HSE06 run on hexagonal La2O3 (P-3m1), Ge on La's site next to Ge on La's site finished: transition level ε(2+/0) measured from the VBM = 2.98 eV, transition level ε(2+/0) measured down from the CBM = 2.33 eV, transition level ε(0/2-) measured from the VBM = 3.56 eV, transition level ε(0/2-) measured down from the CBM = 1.74 eV
HSE06 run on potassium lanthanum sulfide (R-3m, No. 166), S-site N finished: transition level ε(2+/+) measured from the VBM = 1.00 eV, transition level ε(2+/+) measured down from the CBM = 2.49 eV, transition level ε(+/-) measured from the VBM = 1.37 eV, transition level ε(+/-) measured down from the CBM = 2.12 eV
DD-RSH-CAM run on Li4Ca(BO3)2 (Pnnm, No. 58), Ca-site La (remark: further charges may be stable) finished: transition level ε(+/-) measured from the VBM = 7.83 eV, transition level ε(+/-) measured down from the CBM = 1.45 eV
r2SCAN with HSE06 band edges run on SrSi6N8 (Imm2, No. 44), vacancy on the Si sublattice, 4d position, fractional coordinates 0, 0.37, 0.49 finished: transition level ε(2-/3-) measured from the VBM = 2.84 eV, transition level ε(2-/3-) measured down from the CBM = 1.61 eV, transition level ε(3-/4-) measured from the VBM = 4.14 eV, transition level ε(3-/4-) measured down from the CBM = 0.31 eV